tetragonal CdZn₃S₂Te₂ in P4̄m2 was studied in CHGNet 0.3.0 (machine-learned potential) (remark: doubtful: it relaxed to a cell whose proportions differ from the given one's by over 8%), where its cell volume V equals 210.0 Å³ and its number of atoms in the cell equals 8.
trigonal GaAlAsSb in P3m1 was studied in r²SCAN+D4, where its cell volume equals 102.2 Å³, its number of formula units Z equals 1 and its volume per atom equals 25.54 Å³.
Tl4CdI6 in P4/mnc was studied in PBE0, where its volume of the unit cell equals 877.6 Å³ and its number of formula units Z equals 2.
tetragonal KNa₂SbS₄ in I4̄2m was studied in r²SCAN, where its cell volume (16 atoms) equals 401.6 Å³.
Within HSE, Sr2MgCrO6 in I4/m (remark: doubtful) is found to have a conventional cell volume of 228.7 Å³ and a number of atoms in the cell of 20.
monoclinic RuCoNi₂Si₈ in P2/m was studied in PET-OMat-S (machine-learned potential), where its volume of the unit cell equals 164.3 Å³ and its number of formula units Z equals 1.
Within GGA-PBEsol, trigonal In₂GaN₃ in P3̄m1 is found to have a unit cell volume of 69.15 Å³, a number of atoms in the cell of 6 and a volume per atom of 11.53 Å³.
Within r²SCAN+rVV10, RbYI3 in P6322 is found to have a unit cell volume (Z = 2) of 472.7 Å³.
Within r²SCAN, tetragonal CaPb₅ in P4/mmm is found to have a volume of the unit cell of 363.6 Å³ and a number of formula units Z of 2.
rhombohedral Sc₃Fe₇Co₂ in R3̄m was studied in r²SCAN, where its conventional cell volume (hexagonal axes, Z = 3) equals 508.0 Å³.
tetragonal BaAg₃Pb in I4mm was studied in WC, where its volume of the unit cell equals 262.8 Å³ and its number of atoms in the cell equals 10.
monoclinic PdNi₃Si₄ in Pm was studied in GGA-PBE, where its unit cell volume equals 103.7 Å³ and its number of atoms in the cell equals 8.
Within GGA-PBE, montebrasite (LiAl(PO₄)(OH)) is found to have a volume of the unit cell (Z = 2) of 166.7 Å³.
orthorhombic LaZn₂GaAl in Imm2 was studied in PET-OMat-S (machine-learned potential), where its unit cell volume (Z = 2) equals 200.4 Å³.
Within r²SCAN, Mn2CoPt in P4/mmm is found to have a unit cell volume of 53.88 Å³ and a number of formula units Z of 1.
orthorhombic NaAs in P2₁2₁2₁ was studied in r²SCAN, where its unit cell volume equals 385.8 Å³ and its number of formula units Z equals 8.